{"formula": "Ca2BN2Cl", "sg": "R-3m, no. 166", "xc": "r²SCAN", "unit-cell volume (hexagonal axes, Z = 3) [Å³]": 315.5}
{"formula": "Mn6Ni16P7", "sg": "Fm-3m", "xc": "r²SCAN", "unit-cell volume [Å³]": 1300, "number of formula units Z": 4}